r2SCAN+rVV10 predicts that C7H5AgN2 in P2_1/c, monoclinic has a ∂E_g/∂p of -238 meV/GPa, a calculated change in band gap per unit volumetric strain of 3.96 eV, a calculated slope of the minimum direct gap vs. ln(V/V_0) of 2.78 eV and a bulk modulus B of 16.7 GPa.